Crystal  Symmetry  System  Functional  Result
Ca2MgWO6  P21/c  Li on Mg's site, in the growth that favours it most  r²SCAN with HSE06 band edges  E_form at the VBM (q = +1) 0.78 eV; E_form at the VBM (q = 0) 1.66 eV; E_form at the VBM (q = -1) 2.81 eV
skutterudite IrAs3(110)/cubic BeS(110)  -  -  r²SCAN+rVV10  work of separation 0.66 J/m2; smallest cross-interface atomic separation 2.22 Å; interfacial dipole energy -0.01 eV
SnNiBa  P21/c  -  DFT (r2SCAN)  average Bader charge of Ba 1.20 e; average Bader charge of Ni -0.61 e; average Bader charge of Sn -0.60 e
Pbca HfO2(010) on P21/c TaON(100)  -  -  r²SCAN+rVV10 with HSE06 band edges  VBO (HfO2 − TaON) -1.57 eV; CBO (HfO2 − TaON) 1.36 eV
Cu(C3H4O3N)2·2H2O  P-1  -  r²SCAN+rVV10  hole effective mass at 4° from the a axis 8.8 m_e; effective mass of holes at 9° to the ac-plane normal 48 m_e
TlBiP2Se6  P21/c  -  hybrid DFT (HSE06)  calculated lowest direct bandgap 1.94 eV
maricite-type FeNaPO4  -  -  r²SCAN+U  max. phonon frequency 1142 1/cm; ωLO,max at Γ 1142 1/cm; phonon band centre 431 1/cm; first-moment Debye temperature 827 K; largest phonon DOS gap 303 1/cm; zero-point energy (ZPE) 80.2 meV atom⁻¹
Ta2V3Ir  P63/mmc  -  DFT (r2SCAN)  imaginary part of the dielectric constant due to interband transitions at 3 eV 18; imaginary part of the dielectric constant due to interband transitions at 5 eV 16